Mo0.381Sn0.619S2 in P-3m1, disordered solid solution; r2SCAN+rVV10; volume 21.8 Å³/atom